Simulation summary

Formula	Symmetry	System	Theory	Remark	Result
AsTeSe	C2/m	-	HSE06	-	theoretical energy gap 0.7 eV
Ca8AsP3I4	R-3m	P vacancy	DD-RSH-CAM	further charges may be stable	trap level Et − Ev (2+/3+) 0.20 eV; trap depth Ec − Et (2+/3+) 2.55 eV; trap level Et − Ev (+/2+) 1.16 eV; trap depth Ec − Et (+/2+) 1.59 eV
C6H8FeN10O2S2	C2/c	-	r2SCAN+rVV10	-	Re(ε) at 633 nm 4.5; dielectric loss factor ε″ at 633 nm wavelength 0.28
InSc2S	R-3m	-	r²SCAN	-	median phonon energy weighted by contribution to the resistivity at 77 K 7.6 meV
AlScCl6	-	atomically thin sheet, +1.5% biaxial strain in its plane	SCAN	-	E_vac − E_CBM 4.1 eV
CaInAlF6	P312	-	DD-PBE0	-	theoretical largest energy gap near the Fermi level 7.286 eV; theoretical E_gap (HOMO-LUMO) 7.286 eV
Ga2Fe2S5	P6_3/mmc	-	r2SCAN+rVV10	-	layer strain upon isolation from the bulk 0.0 %; bulk interlayer spacing 14.78 Å; shortest interlayer contact 3.80 Å
GaCoCu2	F-43m	-	r²SCAN	-	4p orbital population per Ga atom (occupied states) 2.9; Ga 4p-band center vs. EF (occupied states) -3.94 eV
Sr2CaRh4Sb3	P-4m2	121Sb Mössbauer spectrum	r²SCAN	-	average isomer shift relative to InSb 1.93 mm/s
Ir2RhSi2	P-3m1	-	r²SCAN	-	maximum ρλ over the transport axes 17.2 ×10⁻¹⁶ Ω m²
GeC2N2S2	P-1	on the lattice of SnC2N2S2	rVV10	-	lowest zone-center optical phonon frequency (negative if imaginary) 31.33 cm^-1
SrAl2Si2O8	P-3c1	-	r²SCAN	without LO-TO splitting	highest Γ-point phonon frequency 1270 cm^-1
Pd(111) [Fm-3m] on a Bi2Te3(0001) [R-3m] substrate	-	-	r2SCAN+rVV10	-	closest atomic contact across the interface 2.56 Å
Zn3Pd3Mg5Lu	Imm2	-	SOGGA	-	density of states within about 0.4 eV of the Fermi energy 0.374 states/eV per atom
Hf2Si(211) [I4/mcm] on a CaIn2P2(0001) [P6_3/mmc] substrate	-	-	r2SCAN+rVV10	this method failed a lab check: work of separation	ideal work of separation (W_sep) 2.25 J/m²
TiAg2SeTe2	Cmc2_1	on the lattice of Ag2SnSeTe2	r²SCAN	-	lowest zone-center optical phonon frequency (negative if imaginary) 24.75 cm^-1